First-principles data

Compound	Symmetry	Method	Remark	Result
MnCr2TeS3	Cm, monoclinic	r²SCAN	-	magnetic moment per formula unit 11.00 μB
Ni3SnSiP	Cmc21	r²SCAN	-	net magnetic moment 0.00 μB/formula unit
Hf2MnNi3	P6_3/mmc, hexagonal	r²SCAN	-	total magnetic moment per formula unit 0.00 μB
Sc5MgIn3	P6_3/mcm, hexagonal	GGA-PBEsol	-	net moment 0.00 μB/formula unit
WRu2	P2_1/m, monoclinic	r2SCAN+rVV10	-	magnetic moment per formula unit 0.00 μB
Cs2AgRhI6	Fm-3m, cubic	r²SCAN	-	magnetic moment 0.00 μB/formula unit
Zn8Ta7O24(NSO3)	P1, triclinic	r2SCANh	-	total spin moment 0.00 μB/formula unit
LiV3B8	P6/mmm, hexagonal	r²SCAN	-	net magnetisation 0.00 μB per formula unit
MnNi5	P4/mmm	MGGAC	not the ground state	total spin moment per formula unit 7.31 μB
FePt3Be2	P4/mmm, tetragonal	r²SCAN	-	total magnetic moment 3.63 μB/formula unit
Nb3Ru	P4/mmm, tetragonal	r²SCAN	-	net magnetic moment 0.00 μB per formula unit
AgFeO2	I-42d	AM05	-	net magnetisation 0.00 μB per formula unit